crystal	symmetry	case	theory	remark	atomic volume [Å³ per atom]
trigonal Hf₃Ti₃C₄Bi₂	P3m1	-	r²SCAN	-	15.1
Sc3Ni2In	P4/mmm	-	r²SCAN	-	17.8
monoclinic osmium digermanide	C2/m	-	AM05	-	15.4
monoclinic cesium silver indium bromide CsAgInBr₆	C2	-	r²SCAN+rVV10	-	37.6
MnRhP	P-62m	-	r²SCAN	-	13.4
Ti2SbTe	P-6m2	-	r²SCAN+rVV10	-	22.0
rhombohedral zinc silicide Zn₃Si₅	R-3m	-	MACE-MPA-0 (machine-learned potential)	-	15.8
tetragonal vanadium ruthenium gallium boride V₂Ru₅GaB₂	P4/mbm	-	r²SCAN	-	12.1
tetragonal Ca-Rh-Pt-Ga compound Ca₂RhPt₃Ga₄	P-4m2	-	r²SCAN	-	18.5
tetragonal Tl₂TeO₂F₄	I4/m	-	HSE06	-	19.6
orthorhombic manganese iron phosphide Mn₄Fe₂P₃	Amm2	-	r²SCAN	-	12.3
orthorhombic rubidium copper hafnium sulfide Rb₂Cu₂HfS₄	C222	uniaxial strain ε = +3% along [001]	PET-MAD-S 1.6 (machine-learned potential)	-	24.6
rhombohedral Fe-Ni-Au compound FeNi₂Au	R-3m	+1.5% isotropic strain within the (0001) plane	EAM (force field)	-	13.1
orthorhombic Y-Mg-In-Ga compound YMgInGa	Pmmm	-	r²SCAN	-	22.1
LuCuZnAs2	P3m1	-	r²SCAN	-	18.9
orthorhombic Mn-Fe-Co-Ni compound Mn₃Fe₄Co₂Ni	Pmmm	-	PBEsol	doubtful	10.4
rhombohedral lutetium copper oxide LuCuO₂	R-3m	+2% isotropic strain within the (10-10) plane	HSE06	-	15.0
monoclinic RbCdIrBr₄Cl₂	C2	-	r²SCAN	-	33.0
trigonal NiSeS	P3m1	-	r²SCAN+rVV10	-	16.7
cubic barium manganese niobium sulfide Ba₂MnNbS₆	Fm-3m	-	r²SCAN	-	22.9
orthorhombic Al₃BAs₃Sb	Amm2	uniaxial strain ε = -1% along [001]	r²SCAN	-	21.8
K2MgCl2I2	I4/mmm	-	HSE06	-	32.7
Co21Ge1.5W0.5B6	Fm-3m	random alloy	r²SCAN	-	9.7
tetragonal La-Ir-In compound La₅IrIn	P4/mmm	-	r²SCAN	-	31.2
monoclinic zirconium molybdenum oxide ZrMo₂O₇	P2₁/c	-	r²SCAN+rVV10	-	11.7
SrGa2Br4	C2/m	-	r²SCAN+rVV10	-	31.4
monoclinic sodium neptunium tin oxide Na₂NpSnO₆	P2₁/c	-	r²SCAN+U	-	12.7
orthorhombic Co-Ni compound Co₂Ni	Pnma	-	r²SCAN	-	10.6
orthorhombic Au₂CdGeSe₄	Amm2	-	r²SCAN	-	26.4
triclinic lithium cerium copper chloride LiCeCuCl₆	P-1	-	r²SCAN	-	24.4
rhombohedral Pt-Cu-Ag compound Pt₂CuAg	R-3m	-	r²SCAN	-	14.8
tetragonal Ga₄PN₂Sb	I-4	-	MACE-MPA-0 (machine-learned potential)	-	17.6